Calculated properties

compound & space group & method & result \\
\hline
tetragonal PbRuSr2O6 & I4/m & GGA-PBEsol & cell volume (20 atoms) 275.4 Å³ \\
rhombohedral InAlSbBi & R3m & PET-OMat-S (machine-learned potential) & volume of the unit cell (hexagonal axes) 420.3 Å³; number of formula units Z 3 \\
tetragonal In2AgKS4 & I-4 & GGA-PBE & volume of the unit cell (16 atoms) 448.0 Å³ \\
BaZrSb2O8 & P-3m1 & LDA & conventional cell volume (Z = 1) 207.4 Å³ \\
monoclinic ZnN6 & P2_1/c & PET-MAD-S 1.6+D3(BJ) (machine-learned potential) & cell volume V (Z = 4) 380.2 Å³ \\
orthorhombic Nb3W4Ta & Cmmm & PET-OMat-S (machine-learned potential) & unit-cell volume 274.2 Å³; number of formula units Z 2 \\
monoclinic Sn2GeTeSe3 & Cm & r²SCAN & conventional cell volume 382.1 Å³; number of atoms in the cell 14 \\
monoclinic HgCd5Se3Te3 & Cm & PET-OMat-S+D3(BJ) (machine-learned potential) & volume of the unit cell 762.7 Å³; number of formula units Z 2; volume per atom 31.78 Å³ \\
hexagonal MoNi2Se5 & P-6m2 & r2SCAN+rVV10 & unit cell volume (8 atoms) 151.7 Å³ \\
tetragonal Sn3Mn3La2Ba & P4/nmm & r²SCAN & cell volume (Z = 2) 503.5 Å³ \\
orthorhombic TaTiAlN4 & Cmc2_1 & r²SCAN & cell volume V (Z = 4) 269.4 Å³ \\
orthorhombic PtMo5Nb6 & Immm & r2SCAN+D3(BJ) & volume of the unit cell (24 atoms) 393.7 Å³ \\
monoclinic Li4NiFe3P4O16 & Pm & r2SCAN+U & unit cell volume 286.7 Å³; number of atoms in the cell 28 \\
orthorhombic MoWTe4 & Pmn2_1 & PBE+D3(BJ) & unit cell volume 293.8 Å³; number of atoms in the cell 12 \\
RuPb & Pm-3m & PET-OMat-S (machine-learned potential) & unit-cell volume (2 atoms) 37.48 Å³ \\
monoclinic GaIn2As2Sb & Cm & PET-OMAD-S (machine-learned potential) & volume of the conventional unit cell 338.6 Å³; number of formula units Z 2; volume per atom 28.22 Å³ \\